DFT results

1. tetragonal AlSb₂GaN₄ (space group I-4): r2SCAN volume of the conventional unit cell (16 atoms) 230.1 Å³
2. Sc2UO6 (space group P321): r2SCAN cell volume (27 atoms) 345.6 Å³
3. rhombohedral Re₂V₂Al₂O₁₅ (space group R32): r2SCAN unit cell volume (hexagonal axes) 981.5 Å³, number of formula units Z 3, volume per atom 15.58 Å³
4. monoclinic In₂Ba₃P₄ (space group C2/c): SevenNet-0 (machine-learned potential) unit cell volume (36 atoms) 1119 Å³
5. tetragonal FeAgCs₂F₆ (space group P4/mmm): r²SCAN+U unit-cell volume 179.0 Å³, number of formula units Z 1
6. BaCaSn (space group P63/mmc): optB86b-vdW volume of the unit cell (6 atoms) 213.9 Å³
7. cubic CaH₂ (space group Fm-3m): MS2 cell volume V 159.6 Å³, number of atoms in the cell 12, volume per atom 13.30 Å³
8. Hf3Si (space group I4/mmm): r2SCAN volume of the conventional unit cell 155.9 Å³, number of atoms in the cell 8
9. Ti2TaMoRh2 (space group P4mm): PET-OMat-S (machine-learned potential) conventional cell volume 94.91 Å³, number of formula units Z 1, volume per atom 15.82 Å³
10. tetragonal Ni₄La₂CsAs₄O₂ (space group I4/mmm): r2SCAN cell volume V 509.6 Å³, number of atoms in the cell 26
11. monoclinic GaLa₂N₃ (space group C2/c): r2SCAN cell volume V 747.8 Å³, number of atoms in the cell 48, volume per atom 15.58 Å³
12. monoclinic Mo₄Nb (space group C2/m): PBEsol unit cell volume 156.6 Å³, number of atoms in the cell 10